formula, symmetry, functional, calculated Eg [eV]
monoclinic Hf3MoGa2, P2/m, HSE06, 0.00